monoclinic Br1 Cd1 I1 O2 Sn2 (space group Cm) / r²SCAN+rVV10 / CBM effective mass: 0.41 m_0
monoclinic Br2 I4 Pt1 Tl2 (space group C2/m) / r²SCAN+rVV10 / CBM effective mass: 0.47 m_0
CaZnAsH (space group R-3m) / PBEsol / CBM effective mass: 0.46 m_0
rhombohedral Na3 Pa1 Pu3 Se8 (space group R-3m) / r²SCAN+rVV10 / CBM effective mass: 30.00 m_0
tetragonal ordered Mg0.2Zn0.8Se (space group I-4) / r2SCAN / CBM effective mass: 0.15 m_0
monoclinic Ho1 K3 La2 Te6 (space group C2/m) / r²SCAN+rVV10 / CBM effective mass: 0.57 m_0
tetragonal Ce2 N2 Te1 (space group I4/mmm) / r2SCAN / CBM effective mass: 13.00 m_0
Pb6SSe5 (space group C2/m) / LDA (remark: doubtful) / CBM effective mass: 0.12 m_0
trigonal Cd1 Hg1 S4 Zn2 (space group P3m1) / PBEsol / CBM effective mass: 0.10 m_0
monoclinic H2 Li1 N1 (space group C2/c) / GLLB-SC / CBM effective mass: 0.61 m_0
Ba3Al10TiO20 (space group C2/m) / r2SCAN / CBM effective mass: 5.30 m_0
orthorhombic Al1 O3 Y1 (space group Pmc21) / N12 (remark: doubtful) / CBM effective mass: 0.95 m_0
MgCd2P2 (space group P-3m1) / r2SCAN / CBM effective mass: 0.23 m_0
Na2C2 (space group Immm) / r2SCAN / CBM effective mass: 0.83 m_0
orthorhombic H5 Ru1 Y1 (space group Immm) / r2SCAN / CBM effective mass: 0.46 m_0
tetragonal C5 Si4 Zr1 (space group I-4) / LAK / CBM effective mass: 1.02 m_0
monoclinic Br1 O1 Sr1 (space group C2/m) / LDA (remark: doubtful) / CBM effective mass: 1.86 m_0
alpha-PtO2 (space group P63mc) / r²SCAN+rVV10 / CBM effective mass: 0.99 m_0
rhombohedral ordered AlP0.2Sb0.8 (space group R3m), +1.5% (0001) biaxial strain, out-of-plane dimension fixed / OFR2 / CBM effective mass: 0.14 m_0
monoclinic N6 Sc1 Y5 (space group C2/m) / BEEF-vdW (remark: doubtful: the gap is so narrow that the bands may be inverted) / CBM effective mass: 0.17 m_0
rhombohedral Cd1 S1 (space group R3m), uniaxial strain ∥ [1-100]: -1.5% / LDA / CBM effective mass: 0.12 m_0; vs experiment: unstrained Cd1 S1 (hexagonal, P63mc): electron mass = 0.21 m_e
cubic Hf3 Pd3 Sb4 (space group I-43d) / r2SCAN / CBM effective mass: 0.42 m_0
rhombohedral Cs1 S2 Tm1 (space group R-3m) / r²SCAN+rVV10 / CBM effective mass: 0.45 m_0
CaSO4 (space group I41/a), on the lattice of CaSeO4 / r2SCAN / CBM effective mass: 0.49 m_0